First-principles data

| Formula | Symmetry | Theory | Remark | Result |
|---|---|---|---|---|
| B2 ZrCo | Pm-3m | DFT-PBE | - | unit cell volume (2 atoms) 32.62 Å³; volume per atom 16.31 Å³ |
| As2 Ca1 Cu2 Sr1 | P-3m1, trigonal | DFT-r2SCAN | - | unit cell volume (6 atoms) 126.5 Å³ |
| Ba1 Cu1 Ir1 Ni1 | R3m, rhombohedral | PET-OMat-S (machine-learned potential) | - | volume of the unit cell (hexagonal axes, 12 atoms) 256.3 Å³ |
| In2 Ir1 Zn1 | P6$_3$/mmc, hexagonal | DFT-r2SCAN | - | cell volume 147.1 Å³; number of formula units Z 2; volume per atom 18.39 Å³ |
| Al1 Co4 Ti5 | P4/mmm, tetragonal | EAM (force field) | doubtful: it relaxed to a cell whose proportions differ from the given one's by over 8% | volume of the unit cell (Z = 1) 148.1 Å³ |
| ordered Hf$_{0.5}$Ti$_{0.5}$O$_2$ | P-42$_1$m, tetragonal | DFT-r2SCAN | - | unit cell volume 137.6 Å³; number of atoms in the cell 12 |
| Nb1 Ta2 W2 | I4mm, tetragonal | HISS+SOC | - | unit cell volume 169.9 Å³; number of formula units Z 2 |
| Cd6 Se1 Te5 | Cm, monoclinic | PET-MAD-S 1.6 (machine-learned potential) | - | volume of the conventional unit cell 819.1 Å³; number of formula units Z 2 |
| K1 O2 Tm1 | R-3m, rhombohedral | MACE-MPA-0 (machine-learned potential) | - | volume of the conventional unit cell (hexagonal axes) 191.0 Å³; number of atoms in the cell 12; volume per atom 15.92 Å³ |
| Ti5Cu3As6 | P-3m1 | DFT-r2SCAN | - | unit cell volume (Z = 1) 230.6 Å³ |
| Sn2Ge3 | C2/m | DFT-HSE06 | - | unit cell volume 549.5 Å³; number of atoms in the cell 20 |
| Br2 S3 V4 | P-3m1, trigonal | r2SCAN+rVV10 | - | unit-cell volume (9 atoms) 169.6 Å³; volume per atom 18.84 Å³ |
| Co6 La1 | C2/m, monoclinic | DFT-PBE | - | unit cell volume (14 atoms) 216.6 Å³ |
| Bi1 Cl6 Li1 Rb2 | P4/mmm, tetragonal | PET-MAD-S 1.6 (machine-learned potential) | - | volume of the unit cell (10 atoms) 305.0 Å³; volume per atom 30.50 Å³ |
| Cr1 N5 Ti3 V1 | R3m, rhombohedral | DFT-r2SCAN | doubtful | cell volume V (hexagonal axes) 279.3 Å³; number of atoms in the cell 30 |
| Ag1 Au1 O3 | C2, monoclinic | r2SCAN+rVV10 | - | unit cell volume 253.0 Å³; number of formula units Z 4; volume per atom 12.65 Å³ |
| TlCl (thallium monochloride) | Fm-3m, cubic | revPBE | - | unit cell volume 300.5 Å³; number of atoms in the cell 8 |
| chalcopyrite cadmium tin diarsenide | - | DFT-PBEsol | - | conventional cell volume (16 atoms) 448.3 Å³ |
| elemental silicon-XII | - | DFT-PBE | - | unit-cell volume (hexagonal axes, 24 atoms) 438.8 Å³ |
| Fe1 Ni12 Ti3 | P4/mmm, tetragonal | DFT-r2SCAN | - | unit-cell volume (Z = 1) 180.2 Å³ |
| K2HgCl4 | C2/m | DFT-r2SCAN | - | unit cell volume 407.8 Å³; number of formula units Z 2 |
| Ba1 Pb1 S2 | P4/mmm, tetragonal | r2SCAN+rVV10 | - | unit cell volume 117.8 Å³; number of atoms in the cell 4; volume per atom 29.44 Å³ |
| InGa2Sb3 | C2/m | DFT-r2SCAN | - | conventional cell volume 747.9 Å³; number of formula units Z 4 |
| Cd1 Hg2 Te5 Zn2 | C2, monoclinic | PET-OMAD-S (machine-learned potential) | - | volume of the conventional unit cell 633.8 Å³; number of formula units Z 2 |